We ran r2SCAN+rVV10 on La6Te3SeS2 [C2/m] and found that its energy above hull is 3 meV/atom, its cohesive energy is 5.60 eV/atom, its states at Fermi level is 0.34 per eV per atom, its unenhanced Sommerfeld coefficient is 9.6 mJ/(mol K²), its density is 6.30 g/cm³ and its formation energy with spin-orbit coupling is -2.116 eV/atom.

We ran r2SCAN meta-GGA on FeNb₄Ge₃ [No. 140] and found that its energy above hull is 17 meV/atom, its cohesive energy is 5.71 eV/atom, its states at Fermi level is 0.45 per eV per atom, its unenhanced Sommerfeld coefficient is 8.40 mJ/(mol K²) and its density is 8.44 g/cm³.

We ran r2SCAN meta-GGA on Ga₅PdSc [No. 123] and found that its energy above hull is 0.0 meV/atom, its cohesive energy is 3.68 eV/atom, its states at Fermi level is 0.32 per eV per atom, its unenhanced Sommerfeld coefficient is 5.25 mJ/(mol K²) and its density is 6.91 g/cm³.

When Zn₄ScY [No. 191] is calculated with r2SCAN meta-GGA, the energy above hull is 0.0 meV/atom, the cohesive energy is 2.78 eV/atom, the states at Fermi level is 0.48 per eV per atom, the unenhanced Sommerfeld coefficient is 6.84 mJ/(mol K²) and the density is 5.90 g/cm³.

We ran r2SCAN meta-GGA on CuPd₂Ca₂ [No. 71] and found that its energy above hull is 0.0 meV/atom, its cohesive energy is 3.83 eV/atom, its states at Fermi level is 0.31 per eV per atom, its unenhanced Sommerfeld coefficient is 3.65 mJ/(mol K²) and its density is 5.77 g/cm³.

We ran r2SCAN+rVV10 on Sr2CaYTe4 [P2/m] and found that its energy above hull is 28 meV/atom, its cohesive energy is 4.43 eV/atom, its states at Fermi level is 0.29 per eV per atom, its unenhanced Sommerfeld coefficient is 5.44 mJ/(mol K²), its density is 5.10 g/cm³ and its formation energy with spin-orbit coupling is -1.860 eV/atom.

We ran r2SCAN meta-GGA on Fe2Al [Immm] and found that its energy above hull is 81 meV/atom, its cohesive energy is 4.45 eV/atom, its states at Fermi level is 0.44 per eV per atom, its unenhanced Sommerfeld coefficient is 3.12 mJ/(mol K²) and its density is 6.17 g/cm³.

We ran r2SCAN meta-GGA on Sr2Ir2In3 [C2/m] and found that its energy above hull is 33 meV/atom, its cohesive energy is 4.06 eV/atom, its states at Fermi level is 0.37 per eV per atom, its unenhanced Sommerfeld coefficient is 6.09 mJ/(mol K²), its density is 8.84 g/cm³ and its formation energy with spin-orbit coupling is -0.470 eV/atom.

We ran r2SCAN meta-GGA on Pt₆RhHf [No. 123] and found that its energy above hull is 59 meV/atom, its cohesive energy is 6.29 eV/atom, its states at Fermi level is 0.86 per eV per atom, its unenhanced Sommerfeld coefficient is 16.32 mJ/(mol K²), its density is 19.34 g/cm³ and its formation energy with spin-orbit coupling is -0.535 eV/atom.

We ran r2SCAN meta-GGA on AlCrRu₂ [No. 123] and found that its energy above hull is 44 meV/atom, its cohesive energy is 5.25 eV/atom, its states at Fermi level is 0.94 per eV per atom, its unenhanced Sommerfeld coefficient is 8.92 mJ/(mol K²) and its density is 8.83 g/cm³.

We ran r2SCAN meta-GGA on Sr2Ir3PdSi4 [P-4m2] and found that its energy above hull is 84 meV/atom, its cohesive energy is 5.60 eV/atom, its states at Fermi level is 0.59 per eV per atom, its unenhanced Sommerfeld coefficient is 14.0 mJ/(mol K²), its density is 9.05 g/cm³ and its formation energy with spin-orbit coupling is -0.818 eV/atom.

We ran r2SCAN meta-GGA on Zn₂PtTi₂ [No. 139] and found that its energy above hull is 73 meV/atom, its cohesive energy is 4.12 eV/atom, its states at Fermi level is 0.42 per eV per atom, its unenhanced Sommerfeld coefficient is 4.90 mJ/(mol K²), its density is 9.27 g/cm³ and its formation energy with spin-orbit coupling is -0.517 eV/atom.

We ran r2SCAN+rVV10 on Fe₂Te [No. 164] and found that its energy above hull is 67 meV/atom, its cohesive energy is 4.12 eV/atom, its states at Fermi level is 0.45 per eV per atom, its unenhanced Sommerfeld coefficient is 3.18 mJ/(mol K²), its density is 6.96 g/cm³ and its formation energy with spin-orbit coupling is 0.004 eV/atom.

When AuZr₂P [No. 166] is calculated with r2SCAN meta-GGA, the energy above hull is 83 meV/atom, the cohesive energy is 5.57 eV/atom, the states at Fermi level is 0.40 per eV per atom, the unenhanced Sommerfeld coefficient is 3.72 mJ/(mol K²), the density is 8.50 g/cm³ and the formation energy with spin-orbit coupling is -1.038 eV/atom.

We ran r2SCAN meta-GGA on Ni₅Mg [No. 65] and found that its energy above hull is 72 meV/atom, its cohesive energy is 4.17 eV/atom, its states at Fermi level is 0.94 per eV per atom, its unenhanced Sommerfeld coefficient is 13.26 mJ/(mol K²) and its density is 7.76 g/cm³.

When PdIrY₂C [No. 123] is calculated with r2SCAN meta-GGA, the energy above hull is 13 meV/atom, the cohesive energy is 6.17 eV/atom, the states at Fermi level is 0.37 per eV per atom, the unenhanced Sommerfeld coefficient is 4.40 mJ/(mol K²), the density is 8.59 g/cm³ and the formation energy with spin-orbit coupling is -0.752 eV/atom.

When SnRu₅Sc₆ [No. 71] is calculated with r2SCAN meta-GGA, the energy above hull is 0.0 meV/atom, the cohesive energy is 5.54 eV/atom, the states at Fermi level is 0.31 per eV per atom, the unenhanced Sommerfeld coefficient is 8.8 mJ/(mol K²), the density is 7.21 g/cm³ and the formation energy with spin-orbit coupling is -0.630 eV/atom.

When Co₄Y₃Ge₄ [No. 71] is calculated with r2SCAN meta-GGA, the energy above hull is 27 meV/atom, the cohesive energy is 4.84 eV/atom, the states at Fermi level is 0.28 per eV per atom, the unenhanced Sommerfeld coefficient is 7.4 mJ/(mol K²) and the density is 7.00 g/cm³.

When Mo₄TaSi₃ [No. 140] is calculated with r2SCAN meta-GGA, the energy above hull is 57 meV/atom, the cohesive energy is 5.97 eV/atom, the states at Fermi level is 0.59 per eV per atom, the unenhanced Sommerfeld coefficient is 11.12 mJ/(mol K²), the density is 9.26 g/cm³ and the formation energy with spin-orbit coupling is -0.409 eV/atom.

When Co₁₅V₂Y₂ [No. 166] is calculated with r2SCAN meta-GGA, the energy above hull is 21 meV/atom, the cohesive energy is 4.73 eV/atom, the states at Fermi level is 0.69 per eV per atom, the unenhanced Sommerfeld coefficient is 31.0 mJ/(mol K²) and the density is 7.98 g/cm³.

We ran r2SCAN meta-GGA on Sn₃AgCe₅ [No. 193] and found that its energy above hull is 14 meV/atom, its cohesive energy is 4.28 eV/atom, its states at Fermi level is 0.71 per eV per atom, its unenhanced Sommerfeld coefficient is 14.94 mJ/(mol K²), its density is 7.24 g/cm³ and its formation energy with spin-orbit coupling is -0.670 eV/atom.

We ran r2SCAN+rVV10 on AgIBr₅ [No. 2] and found that its energy above hull is 46 meV/atom, its cohesive energy is 1.83 eV/atom, its states at Fermi level is 0.16 per eV per atom, its unenhanced Sommerfeld coefficient is 2.59 mJ/(mol K²), its density is 4.44 g/cm³ and its formation energy with spin-orbit coupling is -0.111 eV/atom.

We ran r2SCAN meta-GGA on Al₃GaBa₂ [No. 25] and found that its energy above hull is 25 meV/atom, its cohesive energy is 3.30 eV/atom, its states at Fermi level is 0.43 per eV per atom, its unenhanced Sommerfeld coefficient is 6.00 mJ/(mol K²) and its density is 3.84 g/cm³.

We ran r2SCAN meta-GGA on V₅TiC₃ [No. 12] and found that its energy above hull is 66 meV/atom, its cohesive energy is 6.20 eV/atom, its states at Fermi level is 0.56 per eV per atom, its unenhanced Sommerfeld coefficient is 11.97 mJ/(mol K²) and its density is 5.51 g/cm³.

When NpCuBaS₄ [No. 11] is calculated with r2SCAN meta-GGA, the energy above hull is 64 meV/atom, the cohesive energy is 4.75 eV/atom, the states at Fermi level is 0.28 per eV per atom, the unenhanced Sommerfeld coefficient is 4.62 mJ/(mol K²), the density is 5.94 g/cm³ and the formation energy with spin-orbit coupling is -1.579 eV/atom.

When Zn₂NiNb [No. 139] is calculated with r2SCAN meta-GGA, the energy above hull is 87 meV/atom, the cohesive energy is 3.67 eV/atom, the states at Fermi level is 0.47 per eV per atom, the unenhanced Sommerfeld coefficient is 4.48 mJ/(mol K²) and the density is 8.38 g/cm³.

We ran r2SCAN meta-GGA on RhMgSb [No. 216] and found that its energy above hull is 31 meV/atom, its cohesive energy is 3.81 eV/atom, its states at Fermi level is 0.56 per eV per atom, its unenhanced Sommerfeld coefficient is 3.93 mJ/(mol K²), its density is 6.93 g/cm³ and its formation energy with spin-orbit coupling is -0.570 eV/atom.

We ran r2SCAN meta-GGA on V4Mn5Fe [P4/mmm] and found that its energy above hull is 48 meV/atom, its cohesive energy is 4.09 eV/atom, its states at Fermi level is 0.64 per eV per atom, its unenhanced Sommerfeld coefficient is 15.1 mJ/(mol K²) and its density is 6.78 g/cm³.

We ran r2SCAN meta-GGA on PdLaCa₂Ba [No. 123] and found that its energy above hull is 38 meV/atom, its cohesive energy is 3.15 eV/atom, its states at Fermi level is 0.68 per eV per atom, its unenhanced Sommerfeld coefficient is 8.05 mJ/(mol K²) and its density is 3.88 g/cm³.

When ZrRhPtAu [Pmmm] is calculated with r2SCAN meta-GGA, the energy above hull is 1 meV/atom, the cohesive energy is 5.90 eV/atom, the states at Fermi level is 0.10 per eV per atom, the unenhanced Sommerfeld coefficient is 0.92 mJ/(mol K²), the density is 14.86 g/cm³ and the formation energy with spin-orbit coupling is -0.843 eV/atom.

When UEu₃S₆ [No. 148] is calculated with r2SCAN+rVV10, the energy above hull is 38 meV/atom, the cohesive energy is 5.27 eV/atom, the states at Fermi level is 1.28 per eV per atom, the unenhanced Sommerfeld coefficient is 30.2 mJ/(mol K²), the density is 5.36 g/cm³ and the formation energy with spin-orbit coupling is -2.128 eV/atom.

We ran r2SCAN+rVV10 on Sb₁₀Se₃ [No. 166] and found that its energy above hull is 18 meV/atom, its cohesive energy is 2.87 eV/atom, its states at Fermi level is 0.08 per eV per atom, its unenhanced Sommerfeld coefficient is 2.3 mJ/(mol K²), its density is 6.31 g/cm³ and its formation energy with spin-orbit coupling is -0.091 eV/atom.